Crystal & Space group & Functional & Remark & Result \\
\hline
GaLuOY$_6$ & F$\bar{4}$3m & r²SCAN & - & cell volume 944.2 Å³; number of formula units Z 4 \\
I$_2$NbSe$_2$ & C2/m & r2SCAN+rVV10 & - & cell volume (Z = 4) 605.4 Å³ \\
AgPdZr$_4$ & I422 & r²SCAN & - & cell volume 248.1 Å³; number of atoms in the cell 12; volume per atom 20.67 Å³ \\
V3ReS8 & Pmm2 & PBE+D3(BJ) & - & cell volume (12 atoms) 197.6 Å³; volume per atom 16.47 Å³ \\
MgAs & Pbca & r²SCAN & - & cell volume (16 atoms) 359.4 Å³; volume per atom 22.46 Å³ \\
BiSTeTl & R3m & WC & - & cell volume (hexagonal axes) 356.8 Å³; number of atoms in the cell 12; volume per atom 29.73 Å³ \\
HfS$_2$Se$_4$Ti$_2$ & P3m1 & LDA & - & cell volume (Z = 1) 183.7 Å³; volume per atom 20.42 Å³ \\
DyPo$_2$ & Cmcm & r²SCAN & - & cell volume (Z = 4) 403.6 Å³ \\
Mo$_2$SeTe$_7$W$_2$ & Cm & rev-vdW-DF2 & - & cell volume 601.3 Å³; number of formula units Z 2 \\
AlAsGa$_3$In$_2$Sb$_5$ & Cm & PBEsol & - & cell volume 708.4 Å³; number of formula units Z 2 \\
Cd$_5$O$_6$Zn & P$\bar{3}$m1 & PBEsol & - & cell volume (12 atoms) 149.1 Å³ \\
Co$_2$F$_7$Rb$_3$ & Fmm2 & PBE+U & - & cell volume (48 atoms) 785.8 Å³; volume per atom 16.37 Å³ \\
Cu$_3$In$_2$KP$_2$ & R$\bar{3}$m & PET-OMAD-S (machine-learned potential) & - & cell volume (hexagonal axes, Z = 3) 464.3 Å³ \\
CoCu$_2$Ni & P$\bar{6}$m2 & EAM (force field) & - & cell volume (Z = 2) 92.03 Å³ \\
ZrTaN & P4/nmm & r²SCAN & - & cell volume 86.76 Å³; number of atoms in the cell 6 \\
Mg$_6$SSe$_6$Sn & R3m & SevenNet-0 (machine-learned potential) & - & cell volume (hexagonal axes, Z = 3) 901.0 Å³; volume per atom 21.45 Å³ \\
wurtzite BeO & P63mc & LDA & - & cell volume (Z = 2) 27.09 Å³ \\
PbS & R3m & PBEsol & - & cell volume (hexagonal axes) 551.2 Å³; number of formula units Z 9; volume per atom 30.62 Å³ \\
Cs2NaAlCl6 & Fm-3m & r2SCAN+rVV10 & - & cell volume (Z = 4) 1053 Å³; volume per atom 26.32 Å³ \\
potassium hexaboride (KB$_6$) & Pm$\bar{3}$m & PET-OMAD-S (machine-learned potential) & - & cell volume 74.14 Å³; number of atoms in the cell 7 \\
spinel magnesium orthosilicate & - & LDA & - & cell volume 510.7 Å³; number of atoms in the cell 56; volume per atom 9.119 Å³ \\
Mg$_2$SSe & R$\bar{3}$m & WC & - & cell volume (hexagonal axes) 226.4 Å³; number of formula units Z 3; volume per atom 18.87 Å³ \\
Pt2Pd2Zn & Immm & r2SCAN+D3(BJ) & - & cell volume 145.1 Å³; number of atoms in the cell 10 \\
Ba$_3$O$_9$Ti$_2$Zr & Pmm2 & rigid-ion Morse (force field) & doubtful & cell volume (15 atoms) 203.0 Å³ \\